Q: What does r2SCAN with HSE06 band edges give for antisite Mg on the Mo sublattice in double perovskite strontium magnesium molybdenum oxide in I4/m (in the growth that favours it most)?
A: The E_form (E_F at midgap) is 4.49 eV.